According to GGA-PBEsol, BrClH2O2PbSr (space group Cm) has a lowest zone-centre optic mode frequency (negative when imaginary) of 50.48 cm⁻¹, an average high-frequency dielectric constant of 3.937 and a long-wavelength index of refraction (isotropic average) of 1.984. According to PET-MAD-S 1.6 (machine-learned potential), radium aluminum indium telluride (RaAlInTe4) (space group I222) (under uniaxial strain of -2.4% in the [100] direction) has a lowest zone-centre optic mode frequency (negative when imaginary) of 18.37 cm⁻¹. At the MACE-MPA-0 (machine-learned potential) level, barium copper oxide (Ba2CuO3) (space group Immm) shows a lowest zone-centre optic mode frequency (negative when imaginary) of 84.87 cm⁻¹. At the HISS level, francium rubidium silver telluride (FrRbAg2Te2) (space group P-3m1) (shear strain of +3.38% between the [11-20] and [1-100] directions) shows a lowest zone-centre optic mode frequency (negative when imaginary) of 33.10 cm⁻¹. According to GGA-PBEsol, HgPb2ZnSeTe3 (space group Pmm2) has a lowest zone-centre optic mode frequency (negative when imaginary) of 14.79 cm⁻¹. At the r²SCAN level, the Sr-Gd-Au-Ga compound SrGdAu2Ga2 (space group P-3m1) shows a lowest zone-centre optic mode frequency (negative when imaginary) of 66.12 cm⁻¹. According to GGA-PBEsol, PdSb2 (palladium diantimonide) (space group Pnnm) ([010] axis strained by +2.4%, remaining dimensions unchanged) has a lowest zone-centre optic mode frequency (negative when imaginary) of 69.15 cm⁻¹. At the HSE level, MgSn5 (space group Cmmm) (remark: doubtful: it relaxed to a cell whose proportions differ from the given one's by over 8%) shows a lowest zone-centre optic mode frequency (negative when imaginary) of 14.12 cm⁻¹.